Computed values

rutile palladium dioxide by r²SCAN -> interband ε_2 at 0.5 eV 5.9, interband ε_2 at 0.75 eV 2.5, interband ε_2 at 1 eV 2.7, interband ε_2 at 1.25 eV 5.1, interband ε_2 at 1.5 eV 5.5, interband ε_2 at 2 eV 4.0
Ce2Ni7-type La2Ni7 by r²SCAN -> interband ε_2 at 3 eV 14, interband ε_2 at 5 eV 8.6
Y6P5S (C2/m) by r²SCAN -> interband ε_2 at 3 eV 8.3, interband ε_2 at 5 eV 8.4
HfTa2Mo3 (P4/mmm) by r²SCAN -> interband ε_2 at 3 eV 18, interband ε_2 at 5 eV 15
Sc5AsSe5 (C2/m) by r²SCAN -> interband ε_2 at 3 eV 7.9, interband ε_2 at 5 eV 8.1
La3Sb2S (Immm, #71) by r2SCAN+rVV10 -> interband ε_2 at 3 eV 9.7, interband ε_2 at 5 eV 7.3
SrCu4Ag (F-43m) by r²SCAN -> interband ε_2 at 3 eV 7.3, interband ε_2 at 5 eV 4.2
AlSbSe4 (C2/m, #12) by r2SCAN+rVV10 -> interband ε_2 at 0.5 eV 1.7, interband ε_2 at 0.75 eV 2.9, interband ε_2 at 1 eV 3.8, interband ε_2 at 1.25 eV 3.2, interband ε_2 at 1.5 eV 3.0, interband ε_2 at 2 eV 2.8
TiMoS3 (P21/m, #11) by r²SCAN -> interband ε_2 at 3 eV 9.4, interband ε_2 at 5 eV 9.8
Sc3NS2 (P-3m1, #164) by r²SCAN -> interband ε_2 at 3 eV 2.0, interband ε_2 at 5 eV 6.9
TiRhAu (Cmcm) by r²SCAN -> interband ε_2 at 0.5 eV 59, interband ε_2 at 0.75 eV 42, interband ε_2 at 1 eV 28, interband ε_2 at 1.25 eV 22, interband ε_2 at 1.5 eV 23, interband ε_2 at 2 eV 30
La2RuZn (P21/m, #11) by r²SCAN -> interband ε_2 at 0.5 eV 70, interband ε_2 at 0.75 eV 50, interband ε_2 at 1 eV 37, interband ε_2 at 1.25 eV 33, interband ε_2 at 1.5 eV 29, interband ε_2 at 2 eV 24
CrFeAlB2 (Amm2) by r²SCAN -> interband ε_2 at 3 eV 13, interband ε_2 at 5 eV 13
MgZrIn2 (P4/mmm, #123) by r²SCAN -> interband ε_2 at 0.5 eV 16, interband ε_2 at 0.75 eV 18, interband ε_2 at 1 eV 17, interband ε_2 at 1.25 eV 15, interband ε_2 at 1.5 eV 18, interband ε_2 at 2 eV 23
MnIrBr6 (P-31m, #162) by r2SCAN+U+rVV10 -> interband ε_2 at 0.5 eV 5.7, interband ε_2 at 0.75 eV 4.4, interband ε_2 at 1 eV 1.5, interband ε_2 at 1.25 eV 0.89, interband ε_2 at 1.5 eV 1.3, interband ε_2 at 2 eV 0.41
CaMnCoP2 (I-4m2, #119) by r²SCAN -> interband ε_2 at 3 eV 9.7, interband ε_2 at 5 eV 8.0
Zr2Ni2Sn (P4/mbm) by r²SCAN -> interband ε_2 at 3 eV 18, interband ε_2 at 5 eV 9.6
Ba3Ag2P4 (C2/m, #12) by r2SCAN+rVV10 -> interband ε_2 at 3 eV 9.7, interband ε_2 at 5 eV 6.6
Pd4SnTe (Cmcm, #63) by r²SCAN -> interband ε_2 at 0.5 eV 68, interband ε_2 at 0.75 eV 74, interband ε_2 at 1 eV 52, interband ε_2 at 1.25 eV 37, interband ε_2 at 1.5 eV 26, interband ε_2 at 2 eV 15
Au6ZnAl2 (Fmmm, #69) by r²SCAN -> interband ε_2 at 3 eV 7.8, interband ε_2 at 5 eV 4.5
SrCu4Si2 (I4/mcm, #140) by r²SCAN -> interband ε_2 at 3 eV 15, interband ε_2 at 5 eV 6.2
NbNi4Zn (F-43m, #216) by r²SCAN -> interband ε_2 at 0.5 eV 154, interband ε_2 at 0.75 eV 67, interband ε_2 at 1 eV 51, interband ε_2 at 1.25 eV 47, interband ε_2 at 1.5 eV 33, interband ε_2 at 2 eV 19
Mg3RhIr2In3 (P-62m, #189) by r²SCAN -> interband ε_2 at 0.5 eV 24, interband ε_2 at 0.75 eV 25, interband ε_2 at 1 eV 34, interband ε_2 at 1.25 eV 27, interband ε_2 at 1.5 eV 16, interband ε_2 at 2 eV 15
La6RuGa2 (P-62m, #189) by r²SCAN -> interband ε_2 at 0.5 eV 73, interband ε_2 at 0.75 eV 61, interband ε_2 at 1 eV 45, interband ε_2 at 1.25 eV 35, interband ε_2 at 1.5 eV 28, interband ε_2 at 2 eV 25
La5Ir3In2 (I213, #199) by r²SCAN -> interband ε_2 at 0.5 eV 83, interband ε_2 at 0.75 eV 37, interband ε_2 at 1 eV 21, interband ε_2 at 1.25 eV 18, interband ε_2 at 1.5 eV 18, interband ε_2 at 2 eV 15
MgAg2In (P63/mmc, #194) by r²SCAN -> interband ε_2 at 0.5 eV 50, interband ε_2 at 0.75 eV 17, interband ε_2 at 1 eV 12, interband ε_2 at 1.25 eV 11, interband ε_2 at 1.5 eV 18, interband ε_2 at 2 eV 26
ZrPd2P2 (P-3m1) by r²SCAN -> interband ε_2 at 3 eV 13, interband ε_2 at 5 eV 7.2
Y3Ir2Al9 (Immm, #71) by r²SCAN -> interband ε_2 at 0.5 eV 26, interband ε_2 at 0.75 eV 29, interband ε_2 at 1 eV 35, interband ε_2 at 1.25 eV 37, interband ε_2 at 1.5 eV 32, interband ε_2 at 2 eV 24
Y4Ni2InSi4 (C2/m, #12) by r²SCAN -> interband ε_2 at 3 eV 14, interband ε_2 at 5 eV 9.0
Y6SnTe3S2 (C2/m, #12) by r2SCAN+rVV10 -> interband ε_2 at 3 eV 6.9, interband ε_2 at 5 eV 7.8
CrIrO4 (Cmmm, #65) by r2SCAN+U -> interband ε_2 at 3 eV 2.9, interband ε_2 at 5 eV 3.4
Ba3Ti2O6 (I4/mmm, #139) by r2SCAN+U -> interband ε_2 at 3 eV 1.4, interband ε_2 at 5 eV 3.9